Computed values

orthorhombic Y2Zn3In in Fmmm | DFT-r2SCAN | electronic DOS at the Fermi energy: 0.54 per eV per atom
orthorhombic Am2Se2S in Cmcm | r2SCAN+rVV10 | electronic DOS at the Fermi energy: 0.86 per eV per atom